First-principles data

monoclinic K$_2$TiOS$_2$ (space group C2/c) by r2SCAN shifted to the HSE06 gap → long-wavelength refractive index 2.10, high-frequency dielectric constant 4.41, optical constant n at 589 nm 2.27, long-wavelength birefringence 0.319, optical anisotropy Δn (589 nm) 0.571, optical absorption edge at 1 μm⁻¹ (direct transitions only) 2.60 eV
orthorhombic SrYCr$_2$O$_8$ (space group F222) by DFT-HSE06 → calculated E$_{gap}$ 1.5 eV
triclinic La$_3$AuS$_6$(110) (space group P$\bar{1}$), 14.2-Å-thick slab by DFT-r2SCAN (remark: doubtful: the cells may differ in a second way, such as a distortion that only some of them made, so their differences needn't come from the stated change) → VBM depth below vacuum 5.7 eV
monoclinic Fe$_5$Co$_4$Ge (space group C2/m) by DFT-r2SCAN → Fe 3d partial density of states at the Fermi level per eV per Fe atom 0.22, Co 3d partial density of states at the Fermi level per eV per Co atom 0.23, Ge 4s partial density of states at the Fermi level per eV per Ge atom 0.038, Ge 4p partial density of states at the Fermi level per eV per Ge atom 0.25
monoclinic CaGe$_3$Cl$_8$ (space group Cm) by r2SCAN+rVV10 → EFG tensor eigenvalue V$_{zz}$ for Ca -1.06 ×10²¹ V/m², EFG asymmetry parameter η at the Ca site 0.27, magnitude of C$_Q$(Ca) 1.05 MHz, highest-frequency Ca NQR line 0.223 MHz
rhombohedral PdHgF$_6$ (space group R$\bar{3}$) by DFT-PBEsol → average volume per atom 14 Å3/atom
chalcopyrite lithium indium telluride (space group I$\bar{4}$2d), carriers: electrons by full matrix elements in PBEsol, on HSE06's bands → electron mobility calculated with full electron–phonon matrix elements 300 cm²/Vs
orthorhombic Ce$_2$AlTaN$_5$ (space group Cmc2$_1$) by DFT-r2SCAN → E$_{hull}$ 67 meV/atom, crystal binding energy relative to isolated atoms 6.36 eV per atom, ρ 8.30 g/cm^3, formation enthalpy with spin-orbit coupling -1.538 eV per atom
monoclinic ordered AgBSe$_{0.5}$S$_{1.5}$ (space group C2), hole-type charge carriers by r2SCAN+SOC → absolute Seebeck coefficient S(T = 300 K) at doping level N = 1e+18 cm⁻³ 519 uV/K, absolute Seebeck coefficient S(T = 300 K) at doping level N = 1e+19 cm⁻³ 330 uV/K, absolute Seebeck coefficient S(T = 300 K) at doping level N = 1e+20 cm⁻³ 192 uV/K, absolute Seebeck coefficient S(T = 300 K) at doping level N = 1e+21 cm⁻³ 102 uV/K
tetragonal MoCo$_2$Ni (space group P4/mmm) by DFT-PBEsol → ΔH$_f$ 0.0 eV per atom
triclinic ordered Hf$_{0.875}$Ti$_{0.125}$O$_2$ (space group P1) by DFT-r2SCAN → average volume per atom 11 Å3/atom
triclinic Sr$_3$Fe$_3$N$_5$ (space group P$\bar{1}$) by DFT-r2SCAN → bulk/shear modulus ratio 2.21, longitudinal speed of sound 5.63 km s⁻¹, transverse wave speed c$_T$ 2.99 km s⁻¹, Debye velocity 3.34 km s⁻¹, Debye temperature (Θ$_D$) 405 K, minimum lattice thermal conductivity κ$_{min}$ 1.1 W/m·K
monoclinic copper oxyselenite (space group P2$_1$/c) by r2SCAN shifted to the HSE06 gap → long-wavelength refractive index 2.03, high-frequency dielectric constant 4.10, optical constant n at 589 nm 2.09, long-wavelength birefringence 0.032, optical anisotropy Δn (589 nm) 0.037, Abbe number (ν$_d$) 19
tetragonal Sr$_2$Ag$_4$ZnAl$_3$ (space group P$\bar{4}$m2) by DFT-r2SCAN → avg. Bader charge (Sr) 1.40 e, avg. Bader charge (Ag) -1.36 e, avg. Bader charge (Zn) 0.01 e, avg. Bader charge (Al) 0.88 e
Mg2IrBi (space group P4/mmm) by DFT-r2SCAN → imaginary part of the dielectric constant due to interband transitions at 0.5 eV 26, imaginary part of the dielectric constant due to interband transitions at 0.75 eV 22, imaginary part of the dielectric constant due to interband transitions at 1 eV 23, imaginary part of the dielectric constant due to interband transitions at 1.25 eV 18, imaginary part of the dielectric constant due to interband transitions at 1.5 eV 13, imaginary part of the dielectric constant due to interband transitions at 2 eV 14
orthorhombic germanium monoxide (space group Pca2$_1$), C substitutional on O, in the growth regime where the defect forms most readily by r2SCAN+rVV10 with HSE06 band edges (remark: further charges may be stable) → E$_{form}$ (E$_F$ at midgap) 2.89 eV